{"formula": "monoclinic ZrO2", "sg": "P21/c", "case": "Ge on Zr's site next to Sc on Zr's site", "xc": "DFT (r2SCAN)", "binding energy E_b for (Ge_Zr–Sc_Zr)⁰ from Ge_Zr⁰ + Sc_Zr⁰ (positive means attraction) [eV]": 0.33, "binding energy E_b for (Ge_Zr–Sc_Zr)⁻¹ from Ge_Zr⁰ + Sc_Zr⁻¹ (positive means attraction) [eV]": 0.08, "binding energy E_b for (Ge_Zr–Sc_Zr)⁻³ from Ge_Zr⁻² + Sc_Zr⁻¹ (positive means attraction) [eV]": -0.19}